Simulation summary

| formula | symmetry | functional | result |
|---|---|---|---|
| MgV2S5O | Cm | LDA | unit cell volume (Z = 2) 327.3 Å³ |
| MoSn2 intermetallic | P6_222 | PET-OMAD-S (machine-learned potential) | volume of the conventional unit cell 171.7 Å³; number of atoms in the cell 9 |
| strontium niobium zirconium oxide (Sr2NbZrO6) | P4/mmm | PET-OMat-S (machine-learned potential) | cell volume V (Z = 1) 141.2 Å³ |
| Li4Ta3TeO12 | P1 | r²SCAN | unit-cell volume (20 atoms) 212.2 Å³; volume per atom 10.61 Å³ |
| TiZr2Pt intermetallic | Ama2 | HSE06 | conventional cell volume (Z = 4) 298.1 Å³ |
| Ta2NbRu3Ni3Cu3 | P-1 | PBEsol | unit cell volume (12 atoms) 156.2 Å³ |
| CsCl-type rubidium bromide | Pm-3m | PBEsol | unit-cell volume 67.69 Å³; number of atoms in the cell 2; volume per atom 33.84 Å³ |
| α-VIr | Cmmm | r²SCAN | unit-cell volume (Z = 4) 109.2 Å³ |
| SnGe2SiC2 | P1 | PBEsol | cell volume V (12 atoms) 191.7 Å³ |
| barium europium oxide (Ba2EuO3) | R-3m | r2SCAN+rVV10 | unit-cell volume (hexagonal axes) 336.1 Å³; number of formula units Z 3 |
| lithium lead holmium selenide (LiPbHoSe3) | Pnma | r2SCAN+rVV10 | unit cell volume 583.7 Å³; number of atoms in the cell 24 |
| Hf2LiIn intermetallic | P4/mmm | HISS | unit-cell volume (4 atoms) 78.71 Å³ |
| Sn2Si4C5Ge | Cm | rev-vdW-DF2 | volume of the unit cell 335.6 Å³; number of formula units Z 2 |
| LaMnSbO6 | P312 | PET-OMat-S (machine-learned potential) | volume of the unit cell 122.3 Å³; number of formula units Z 1 |
| ZnIn2TeSe3 | P2/m | r2SCAN+rVV10 | unit-cell volume 391.4 Å³; number of atoms in the cell 14; volume per atom 27.96 Å³ |
| Ta7Nb intermetallic | Im-3m | PBE | unit cell volume (16 atoms) 292.5 Å³ |
| fluorite-type radium difluoride | - | HSE06 | unit cell volume 262.2 Å³; number of formula units Z 4; volume per atom 21.85 Å³ |
| Cu5PtNi2 intermetallic | I4/mmm | HSE06 | unit cell volume 191.6 Å³; number of atoms in the cell 16 |
| lithium scandium ruthenium antimonide (LiScRu4Sb2) | R-3m | r²SCAN | cell volume V (hexagonal axes, Z = 3) 366.0 Å³ |
| CaPdTl intermetallic | P-62m | r²SCAN | conventional cell volume (Z = 3) 207.9 Å³; volume per atom 23.10 Å³ |
| Heusler NbNi2Ga | Fm-3m | LDA | cell volume V (16 atoms) 200.9 Å³ |
| Pd3AgAu4 intermetallic | I4/mmm | r²SCAN | unit-cell volume (Z = 2) 262.9 Å³; volume per atom 16.43 Å³ |
| In2GeTe | I-42d | HSE06+D3 | unit-cell volume 500.0 Å³; number of formula units Z 4 |
| Cd4Cu4As3P | I4mm | r²SCAN | cell volume V (24 atoms) 420.3 Å³ |